Simulation summary

Within AMSET without the carriers' screening of phonons (r²SCAN's bands fitted to HSE06's, with spin-orbit coupling), 1T-Se2Sn (temperature: 300, bands: hse06, carriers: electrons, doping: 19) is found to have a thermoelectric power from AMSET for 10¹⁹ electrons/cm³ at 300 K of -282 μV/K, a peak n-type thermoelectric power factor S²σ at 300 K from AMSET of 17.7 μW/(cm K²), a (S²σ)_max along the best-performing axis (n-type, T = 300 K, AMSET) of 18.9 μW/(cm K²), a best-to-worst-axis S²σ ratio at 300 K from AMSET, at the electron concentration that maximizes the best-axis S²σ of 1.2 and a peak dimensionless figure of merit for electron carriers at 300 K with an assumed phonon thermal conductivity κ_ph of 0.39.